Calculated properties

Task: estimate the r²SCAN result for HfCuGe in P$\bar{6}$m2, No. 187.
Answer: unit-cell volume (3 atoms) 47.51 Å³ and volume per atom 15.84 Å³